With TASK, we obtain for MgSnCl6 [R-3, #148] an electron effective mass m* of 1.39 m₀.

With r²SCAN+rVV10, we obtain for Cs2MgSnS4 [I-4, #82] an electron effective mass m* of 0.57 m₀.

Calculations on KLiMgO2 [C2/m, #12] with vdW-DF-cx yield an electron effective mass m* of 0.43 m₀.

Calculations on MoFe2P12 [Pbcn] with r2SCAN meta-GGA yield an electron effective mass m* of 0.66 m₀.

Calculations on C14H20N2O10 [P-1, #2] with r²SCAN+rVV10 yield an electron effective mass m* of 8.40 m₀.

Calculations on cubic boracite Mg3B7O13Cl with r2SCAN meta-GGA yield an electron effective mass m* of 0.61 m₀.

With r2SCAN meta-GGA, we obtain for Ba3SeO6 [R-3, #148] an electron effective mass m* of 0.61 m₀.

With r²SCAN+rVV10, we obtain for K3Dy3US8 [R-3m, #166] an electron effective mass m* of 11.00 m₀.

Calculations on Cu2HgCl3I [P1] with DFT-LDA (remark: doubtful: the gap is so narrow that the bands may be inverted) yield an electron effective mass m* of 0.20 m₀.

With r²SCAN+rVV10, we obtain for CsTl2ZnBr5 [I4/mcm, #140] an electron effective mass m* of 0.80 m₀.

Calculations on a two-dimensional structure of InGeTe3 [P-31m, #162] (2 layers thick) with r2SCAN meta-GGA (remark: doubtful) yield an electron effective mass m* of 0.34 m₀.

Calculations on HP1-SiS2 with TASK yield an electron effective mass m* of 0.75 m₀.

Calculations on SrSiAs2 [C2/c, #15] with r²SCAN+rVV10 yield an electron effective mass m* of 0.42 m₀.

With r2SCAN meta-GGA, we obtain for KVBr5Cl [Imm2] (remark: doubtful) an electron effective mass m* of 2.07 m₀.

With r2SCAN meta-GGA, we obtain for Li3Er3SnS8 [R-3m, #166] an electron effective mass m* of 0.33 m₀.

Calculations on Ba2Bi2O5 [P2_1/c, #14] (+0.75% uniaxial deformation along [010]) with r2SCAN meta-GGA yield an electron effective mass m* of 0.57 m₀.